DFT results

Compound; Symmetry; System; Method; Result; experimental value
Br2P4S3; P21/m, #11; -; r2SCAN+D4; "mass density 2.52 g/cm3; formation energy with respect to competing phases 62 meV atom⁻¹"; -
Cs2NbSbO6; C2/m; -; r2SCAN meta-GGA; "mass density 5.38 g/cm3; formation energy with respect to competing phases 0 meV atom⁻¹; cohesive energy per atom 4.96 eV/atom"; -
AlLuZn2; Fm-3m, #225; -; r2SCAN meta-GGA; r2SCAN square-wire resistivity ρ (w = 8 nm, T = 300 K) 35.8 uOhm cm; -
GeSiC2; P-4m2; -; GW (G0W0 from PBEsol); calculated bandgap energy 2.28 eV; -
B6O13Zn4; I-43m, #217; -; r2SCAN+rVV10; "mass density 4.30 g/cm3; formation energy with respect to competing phases -50 meV atom⁻¹; cohesive energy per atom 5.90 eV/atom"; -
Bi11Ni10; C2/m, #12; -; r2SCAN+rVV10; net spin moment 0.00 Bohr magnetons per atom; -
zirconium diselenide; P63/mmc, #194; -; optB86b-vdW; mass density 5.00 g/cm3; ZrSe2 (P-3m1): density = 5.47 g/cm³
S–Ge pair in 3 µm thick Si doped to 1.2 × 10¹⁵ cm⁻³; -; -; VASP (PBE, one k-point); "first level above the valence band edge 0.369 eV; energy distance from the last level up to the conduction band 0.447 eV"; -
zinc-blende indium phosphide; F-43m, #216; uniaxial [111] strain of -1%; DFT-LDA; "strain-induced change in total energy 0.864 meV atom⁻¹; longitudinal stress in uniaxial tension (+) or compression (−) -1.102 GPa"; -
Li2Nb2O7Sr; I4/mmm, #139; -; r2SCAN meta-GGA; calculated bandgap energy 2.04 eV; -
LiPo3Sr; Cmcm, #63; -; r2SCAN+rVV10; net spin moment 0.00 Bohr magnetons per atom; -
Rb2PdAs2; Cmcm; -; r2SCAN meta-GGA; net spin moment 0.00 Bohr magnetons per atom; -